First-principles data

DFT (LDA) predicts that WC-type hafnium monosulfide has a cell volume V (2 atoms) of 32.61 Å³.

DFT-r2SCAN predicts that the zinc indium tin nitride ZnIn2SnN4 [I-4, no. 82] has a conventional cell volume (Z = 2) of 232.2 Å³.

DFT-HSE06 predicts that Al2Ga5As4Sb3 [R3m, no. 160] has a unit cell volume (hexagonal axes) of 1072 Å³ and a number of formula units Z of 3.

PET-MAD-S 1.6 (machine-learned potential) gives BaCu2GaGe [I-4m2] a cell volume V of 205.9 Å³ and a number of atoms in the cell of 10.

DFT-PBEsol gives the silver chromium indium oxide Ag2CrInO4 [C2/m, no. 12] (remark: not the ground state) a volume of the unit cell of 209.5 Å³ and a number of atoms in the cell of 16.

DFT (LDA) predicts that As5P [Aem2] has a unit cell volume of 487.8 Å³ and a number of formula units Z of 4.

DFT-PBEsol gives rubidium hydrogen selenide [P2_1/m, no. 11] a cell volume V of 168.4 Å³ and a number of formula units Z of 2.

BLYP gives iron(II) sulfide [P6_3/mmc, no. 194] a volume of the unit cell (4 atoms) of 52.78 Å³.

DFT (LDA) gives CaAg2S2 [P-3m1] a unit cell volume (Z = 1) of 96.63 Å³ and a volume per atom of 19.33 Å³.

HSE12s predicts that intermetallic SrMgAg2Au3 [C2, no. 5] has a volume of the unit cell (Z = 2) of 291.4 Å³.

r²SCAN+rVV10 gives the cesium silver tantalum telluride Cs2AgTaTe4 [Fddd, no. 70] a cell volume (Z = 8) of 2583 Å³.

DFT-r2SCAN gives Sn5STe4 [Imm2, no. 44] a unit cell volume of 633.7 Å³, a number of formula units Z of 2 and a volume per atom of 31.68 Å³.

MACE-MPA-0 (machine-learned potential) predicts that CoHfSiGe [Pm, no. 6] has a unit cell volume of 126.6 Å³ and a number of formula units Z of 2.

DFT-r2SCAN gives Zn2Ge3O8 [C2/m, no. 12] a unit cell volume (26 atoms) of 270.5 Å³ and a volume per atom of 10.41 Å³.

r²SCAN+rVV10 predicts that C7H8O2 [P2_1/c, no. 14] has a unit cell volume (Z = 4) of 563.0 Å³.

PET-MAD-S 1.6 (machine-learned potential) predicts that ScB3N4 [P-43m, no. 215] has a cell volume V (Z = 1) of 62.78 Å³ and a volume per atom of 7.848 Å³.

DFT-PBE predicts that the ruthenium nickel germanide RuNiGe4 [R-3m, no. 166] has a volume of the unit cell (hexagonal axes, Z = 3) of 298.4 Å³ and a volume per atom of 16.58 Å³.

DFT-PBEsol predicts that the scandium lutetium aluminum oxide ScLuAl2O6 [I-42m, no. 121] has a conventional cell volume of 192.4 Å³, a number of atoms in the cell of 20 and a volume per atom of 9.619 Å³.

DFT-r2SCAN predicts that intermetallic HfSc3Ta4Ga4 [I4mm, no. 107] has a unit cell volume (Z = 2) of 460.1 Å³.

DFT-PBEsol predicts that intermetallic Co3Pt2Cu3 [P-4m2, no. 115] has a conventional cell volume of 96.47 Å³ and a number of atoms in the cell of 8.

DFT-PBEsol gives intermetallic HfPt8 [C2/m, no. 12] a cell volume (Z = 2) of 277.1 Å³.

DFT-PBEsol gives the hafnium vanadium oxide HfV2O4 [I4_1/amd, no. 141] a volume of the unit cell (Z = 4) of 278.6 Å³.

r²SCAN+rVV10 gives the silver zinc iron telluride AgZn2FeTe4 [I-42m, no. 121] a volume of the unit cell of 460.0 Å³ and a number of atoms in the cell of 16.

DFT-r2SCAN gives CaSi3S2 [R-3m] a unit cell volume (hexagonal axes) of 792.0 Å³ and a number of formula units Z of 6.

DFT-PBEsol gives intermetallic SrLa3Zn2 [P4/mmm, no. 123] a unit-cell volume (6 atoms) of 185.1 Å³.

DFT-HSE06 gives the sodium gold iodide Na4AuI5 [R-3m, no. 166] a cell volume (hexagonal axes) of 982.1 Å³ and a number of atoms in the cell of 30.

MACE-MPA-0 (machine-learned potential) gives As2AlNP2 [P3m1, no. 156] (remark: doubtful: it relaxed to a cell whose proportions differ from the given one's by over 8%) a unit cell volume (6 atoms) of 127.7 Å³.

r²SCAN+rVV10 gives CmTeI [Pmmn, no. 59] a volume of the conventional unit cell of 238.3 Å³, a number of atoms in the cell of 6 and a volume per atom of 39.71 Å³.

r²SCAN+D3(BJ) gives the silver yttrium sulfide AgYS2 [I4_1/amd, no. 141] a cell volume of 343.1 Å³ and a number of formula units Z of 4.

MS1 predicts that MgCa2NSb [P4/mmm, no. 123] has a unit cell volume of 105.7 Å³ and a number of atoms in the cell of 5.

PBE+D3(BJ) gives gray selenium (Se) a conventional cell volume (3 atoms) of 73.30 Å³.

PET-OMat-S+D3(BJ) (machine-learned potential) gives ScGaN2 [R-3m] a unit cell volume (hexagonal axes) of 249.3 Å³ and a number of formula units Z of 6.